Computed values

formula & symmetry & system & theory & remark & result \\
\hline
Ag1 In1 S5 Zn3 & P1 & Ag_Zn defect, at (0.5, 0.34, 0.01), Wyckoff 1a & DFT-HSE06 & further charges may be stable & (-/0) thermodynamic transition level above the valence band edge 0.39 eV; (-/0) thermodynamic transition level below the conduction band edge 2.01 eV \\
P2 Pd4 Sr1 & P42/mnm & - & DFT-r2SCAN & - & DOS(EF) 0.51 per eV per atom \\
La2Y3Ga4 & P21/c & - & DFT-r2SCAN & - & magnetic moment per atom 0.0 μB/atom \\
Ag1 Bi1 F6 Ni1 & P-31c & - & DFT-HSE06 & - & electronic dielectric constant 2.65; refractive index (RI) 1.63; birefringence 0.099; reflectivity below the band gap 0.057; electronic contribution to the polarizability 11.6 Å³ per formula unit \\
In8P3As4Sb & Pm & - & AM05 & - & mean atomic volume 28 Å^3/atom \\
CaB2HfO6 & R-3c & - & HSE06+BSE & - & binding energy of the lowest Q = 0 exciton 1.125 eV; lowest dipole-allowed exciton energy 5.880 eV; n_BSE(589 nm) 1.830 \\
Be1 Cd1 Te2 & Pna21 & start: r²SCAN & GW (G0W0@r²SCAN) & - & calculated band gap 3.1 eV \\
Mn1 Sc2 Zn1 & Cmmm & 120° spin-spiral state & DFT (LDA) & - & magnetic moment per atom 0.0 μB/atom \\
O5 Si1 Zn2 & Imm2 & - & r²SCAN shifted to the HSE06 gap & - & refractive index in the long-wavelength limit 1.62; electronic dielectric constant 2.62; refractive index at 589 nm 1.64; long-wavelength refractive-index anisotropy 0.063; birefringence (λ = 589 nm) 0.066; V-number 50 \\
Cu3Au-type Ni3In & - & +3% shear deformation between [001] and [110] & optB86b-vdW & - & magnetic moment per atom 0.2 μB/atom \\
O7 P2 V1 & P21 & Vac_V^× defect, V-rich chemical potentials & r²SCAN+U & - & formation energy E_f 12.8 eV \\
ordered Cs1.5K0.5SeO3 & P-3m1 & - & DFT-r2SCAN & - & energy above the ground-state hull 0.0 meV per atom; crystal binding energy relative to isolated atoms 3.69 eV atom⁻¹; calculated density 4.11 g/cc \\